Simulation summary

## PtMo2Se2Te4 (P-6m2), +1% biaxial strain in the (0001) plane
PBEsol+DMFT results
largest lasting moment of a d shell in the paramagnet: 0.000 μB
largest instantaneous moment of a d shell: 1.795 μB
mass enhancement of the quasiparticles: 1.014

## Cu2C3S3 (P-1), Ru_Cu center (site 1 of 3), 1 in 8
PBEsol+DMFT results
largest lasting moment of a d shell in the paramagnet: 1.120 μB
largest instantaneous moment of a d shell: 1.697 μB

## RhNi4Cu4 (I4/mmm), (001) surface, 5.3 Å film
PBEsol+DMFT results
largest lasting moment of a d shell in the paramagnet: 0.663 μB
largest instantaneous moment of a d shell: 1.182 μB
mass enhancement of the quasiparticles: 2.809

## RhCo2 (Fd-3m), neutral V_Co center, 24-atom cell
PBEsol+DMFT results
largest lasting moment of a d shell in the paramagnet: 1.010 μB
largest instantaneous moment of a d shell: 1.712 μB